Computed values

compound; symmetry; system; method; change in total supercell magnetisation on introducing a vacancy [μ_B]
Mg₃ZnN; Pm-3m; neutral V_Zn; DFT-r2SCAN; 0.00
V₄Al₂CN; P-3m1; neutral v_N; DFT-r2SCAN; 0.00